First-principles data

When tetragonal Au9MnTa2 (P4/mmm) is calculated with N12 (remark: another spin order may be lower), the total moment μ_tot is 4.50 μB per formula unit.

We ran r²SCAN+rVV10 on Ga2BiAs (P-4m2) and found that its magnetic moment is 0.00 μB/formula unit.